| formula | symmetry | case | method | remark | cell volume per atom [A^3/atom] |
|---|---|---|---|---|---|
| K3NaRu2O8 | C2/c | - | r2SCAN | - | 16.5 |
| ScZrRuCu | Imm2 | - | PBEsol | - | 16.6 |
| Y3PdIn5 | P-62m | uniaxially strained by +0.75% along [1-100] | HISS | - | 23.9 |
| In4GaSn5 | Cmmm | - | r2SCAN | - | 26.0 |
| Co6Cu2FeNi | Amm2 | - | EAM (force field) | - | 11.3 |
| Na4AgI5 | R-3m | - | r2SCAN | - | 32.5 |
| Sr8Cu4Mn6O15S4 | C2/m | - | r2SCAN | - | 14.0 |
| Zr3Ti4 | P63/m | - | r2SCAN | - | 19.9 |
| Ti3MnPt12 | P4/mmm | - | r2SCAN | - | 15.1 |
| Ba4FeTi2O10 | Cmce | - | r2SCAN+U | - | 14.6 |
| Ca2HfTiO6 | I4/m | uniaxially strained by +0.8% along [100] | SevenNet-0 (machine-learned potential) | - | 12.4 |
| Cu2InGaSe2Te2 | C2 | +1.5% biaxial strain in the (001) plane | r2SCAN | - | 26.5 |
| Tl3MnSn2Se6 | C2/m | - | r2SCAN+rVV10 | - | 26.1 |
| BaCuAlSi2 | I-4m2 | - | vdW-DF3-opt1 | - | 19.5 |
| C10H10Br6IN2P | C2/m | - | SevenNet-0+D3(BJ) (machine-learned potential) | doubtful: it relaxed to a cell whose proportions differ from the given one's by over 8% | 15.4 |
| Ti2Ta2Nb2C3 | C2/m | uniaxially strained by +1.5% along [100] | r2SCAN | - | 13.8 |